DFT results

- cubic Ag2O in Pn-3m: r²SCAN+rVV10 cell volume V 105.7 Å³, number of formula units Z 2
- Ru2ReY2 in Immm, #71: r²SCAN+rVV10 cell volume V (Z = 2) 199.8 Å³, volume per atom 19.98 Å³
- CuPd in R-3m, #166: PET-OMat-S (machine-learned potential) cell volume V (hexagonal axes, 6 atoms) 82.43 Å³
- LiNbO3-type ZnPbO3: r²SCAN+rVV10 cell volume V (hexagonal axes, 30 atoms) 362.4 Å³, volume per atom 12.08 Å³
- TiS5 in Cmcm: r²SCAN+D3(BJ) cell volume V (24 atoms) 481.7 Å³, volume per atom 20.07 Å³
- V4Ca3SrO12 in Pm, #6: r²SCAN+U cell volume V 219.4 Å³, number of formula units Z 1
- Th3C4As in I-42m, #121: r²SCAN+rVV10 cell volume V (Z = 2) 306.2 Å³
- V2Ti2ZrN5 in I4/mmm, #139: DFT-PBEsol cell volume V (20 atoms) 191.6 Å³, volume per atom 9.578 Å³
- Sc3NiGa3Ge2 in P-62m: BEEF-vdW cell volume V (Z = 1) 155.4 Å³
- Cu4NbTi in F-43m, #216: DFT (LDA) cell volume V (Z = 4) 305.6 Å³
- WMo3S12 in P1, #1: DFT-HSE06 (remark: doubtful: it relaxed to a cell whose proportions differ from the given one's by over 8%) cell volume V 434.1 Å³, number of formula units Z 1
- Pd3RhCa4 in P4/mmm, #123: DFT-r2SCAN cell volume V 167.5 Å³, number of atoms in the cell 8